| compound | symmetry | functional | electron DOS effective mass [m_e] | effective density of states at the conduction band edge at 300 K [per cm³] | energy distance from the lowest conduction band to the next [eV] | m_h [m_e] | density of states effective mass of holes [m_e] | hole effective density of states (Nv) at 300 K [per cm³] |
|---|---|---|---|---|---|---|---|---|
| In2CuNaTe4 | #82 | r2SCAN+rVV10 | 0.11 | 9.4e+17 | 1.35 | 0.86 | 1.3 | 3.9e+19 |
| Sr3B2S6 | #15 | r²SCAN | 3.1 | 1.4e+20 | 0.00 | 1.4 | 3.9 | 2e+20 |